| Compound | Space group | Functional | Atomic volume [Å3/atom] |
|---|---|---|---|
| Ba2Ag8ZnHg | P-6m2 | DFT (r2SCAN) | 22.8 |